Simulation summary

[r²SCAN] Mg4RhCu [I422]: average volume per atom = 17.9 Å³/atom
[r²SCAN+rVV10] WAsO4 [P1]: average volume per atom = 15.0 Å³/atom
[PET-MAD-S 1.6 (machine-learned potential)] Cu2Al3 [P-3m1], uniaxial [11-20] strain of +1%: average volume per atom = 14.7 Å³/atom
[r²SCAN+rVV10] NaTl2IrCl6 [Fm-3m]: average volume per atom = 24.7 Å³/atom